First-principles data

C14H10CdN6O6 in C2/c was studied in r²SCAN+rVV10, where its per-atom electron population of the occupied Cd(4d) states equals 10, its centre of gravity of the occupied Cd 4d states with respect to the top of the valence band equals -6.23 eV, its per-atom electron population of the occupied C(2p) states equals 2.6, its centre of gravity of the occupied C 2p states with respect to the top of the valence band equals -5.09 eV, its per-atom electron population of the occupied O(2p) states equals 4.5 and its centre of gravity of the occupied O 2p states with respect to the top of the valence band equals -3.01 eV.

ZnGa2 in P-3m1 was studied in r²SCAN+rVV10, where its net magnetic moment μ equals 0.0 Bohr magnetons per atom.

an InxGa1−xSb (x = 0.25)/InAs heterostructure grown on AlSb(001) was studied in HSE06+SOC, where its CBO (InAs − In0.25Ga0.75Sb) equals -0.744 eV, its VBO (In0.25Ga0.75Sb − InAs) equals 0.573 eV, its calculated band gap Eg of In0.25Ga0.75Sb equals 0.346 eV and its calculated band gap Eg of InAs equals 0.175 eV.

A Ge dopant on a Ga site (GeGa) in PdNiGa in P4/nmm (1 in every 8 substituted) was studied in optB88-vdW (remark: doubtful: it includes the strain energy of another functional's geometry), where its substitutional energy equals 0.0 eV.

Within r2SCAN, Rb2NaCo(CN)6 in P2_1/c is found to have a distance to the convex hull of 46 meV/atom, a crystal binding energy relative to isolated atoms of 5.34 eV atom⁻¹ and a theoretical density of 2.36 g/cm³.

Na2Sr3PaS6 in C2/m was studied in r²SCAN+rVV10, where its magnitude of the spin contribution to the protactinium magnetic moment in the presence of SOC equals 0.86 Bohr magnetons and its spin contribution to the total magnetic moment with SOC equals 0.93 μB per formula unit.

Within r2SCAN, Fe2SbTe3 in Pm is found to have a maximum ρλ over the transport axes of 455 ×10⁻¹⁶ Ω m².

Within r2SCAN, Ge3S2Se in Cmcm is found to have a theoretical density of 4.661 g/cm³, an average nearest-neighbor distance of 2.474 Å, an a-axis length of 5.508 Å, a lattice constant b of 16.87 Å, a c-axis length of 5.536 Å and an average nearest-neighbor distance at the 6-coordinate Ge site of 2.786 Å.

TiCo8 in I4/mmm was studied in r2SCAN, where its K0 equals 195 GPa.

ZnMnAl4S8 in P-4 was studied in r²SCAN+rVV10, where its largest atom-resolved magnetic moment equals 4.18 Bohr magnetons, its μ0M equals 0.00 T and its energy of the lowest non-ferromagnetic order relative to the ferromagnetic state equals -5 meV per magnetic atom.

Within r2SCAN, SrSbF5 in Pbcm is found to have a mean Bader basin volume V_Bader of Sr of 16.4 Å³, a mean Bader basin volume V_Bader of Sb of 19.0 Å³ and a mean Bader basin volume V_Bader of F of 14.5 Å³.

Within r2SCAN, Ag2Cr2VS6 in C2/m is found to have a V–S nearest-neighbor distance of 2.28 Å, a Cr–S nearest-neighbor distance of 2.34 Å and an Ag–S nearest-neighbor distance of 2.36 Å.

WNi9Si2 in P4/mmm was studied in r2SCAN, where its average volume per atom equals 11 A^3/atom.

A neutral Ga-site vacancy (VGa) (11-fold site) in BaNi4Ga6 in P-6m2 (33-atom host supercell, chemical potentials taken from the elemental phases) was studied in HSE06 (remark: doubtful: it includes the strain energy of another functional's geometry), where its defect formation enthalpy ΔHf equals 2.3 eV.

Within r²SCAN+rVV10, P31c Ge3N4(10-10) on Pm-3m SrZrO3(110) is found to have a work of interfacial separation of 1.90 J/m^2, a minimum atom–atom distance between film and substrate of 1.71 Å and an interface dipole potential step ΔV of -0.188 eV.

Within r²SCAN+U, Sc2HfVO6 in R3 is found to have a per-atom electron population of the occupied O(2p) states of 5.0 and a centre of gravity of the occupied O 2p states with respect to the top of the valence band of -4.82 eV.